Simulation summary

| Formula | Space group | Case | Method | Remark | Result |
|---|---|---|---|---|---|
| Li4UO5 (lithium uranium oxide) | I4/m, no. 87 | point defect Li_i | r2SCAN with HSE06 band edges | - | ZPL position for hole capture by a center of charge 0 2.90 eV; dFC (hole capture, initial charge state 0) 0.41 eV; mean phonon energy of the q → q + 1 hole-capture transition with q = 0 87 meV; Huang–Rhys factor S (lower bound, hole capture, q = 0) 4.7; classical hole capture barrier from the configuration coordinate diagram (initial charge 0) 3.79 eV; photoluminescence peak energy for radiative recombination of a valence-band hole with the defect in charge state 0 2.49 eV |
| Mg-Ir compound Mg5Ir | C2/m, no. 12 | - | r2SCAN meta-GGA | - | unscreened free-carrier plasma energy ħω_p 4.84 eV; minimum Drude plasma frequency over polarization directions 4.04 eV; lowest plasmon excitation energy 11.43 eV; −Re(ε)/Im(ε) at a wavelength of 633 nm 0.57; solar energy absorption of an opaque layer 33 %; daylight transmission at 10 nm thickness 24 % |
| V2MoO8 (vanadium molybdenum oxide) | C2/m, no. 12 | - | r2SCAN+rVV10 | - | rigidity modulus 82 GPa; Young's modulus 212 GPa |
| SnV3O8 (tin vanadium oxide) | Cm, no. 8 | - | r2SCAN+U | - | electron density-of-states effective mass 5.2 m_0; effective DOS Nc (T = 300 K) 3e+20 per cm³; ΔE to next CB (same spin) 0.35 eV; absolute energy difference between the majority- and minority-spin conduction band edges 1.21 eV; effective hole mass 13 m_0; valence-band density-of-states effective mass 10 m_0 |
| RaAs | P-62m | - | r2SCAN+rVV10 | - | energy above hull (E_hull) 14 meV/atom; cohesive energy per atom 3.51 eV/atom; theoretical density 6.44 g/cc; ΔEf with SOC -1.142 eV/atom |
| InSiS3 | C2/m, no. 12 | - | r2SCAN+rVV10 | - | ∂Eg/∂p -73.2 meV/GPa; calculated volume deformation potential of the band gap aV 2.13 eV; bulk modulus B 29.1 GPa |
| Mg4GaGe3 (magnesium gallium germanide) | Pmm2, no. 25 | - | r2SCAN meta-GGA | - | ρλ figure of merit along the worst transport axis 23.8 ×10⁻¹⁶ Ω m² |
| non-crystalline silicon-nitrogen (56 at.% Si and 44 at.% N, 2.608 g/cc) | - | - | r2SCAN+rVV10 | a learned potential made the glass | ε∞ 6.83; zero-frequency dielectric constant 10.9 |